Computed values

compound, space group, method, largest sphere-integrated spin magnetic moment [μB]
Fe2NbSn, "Fm-3m, cubic", r2SCAN, 2.14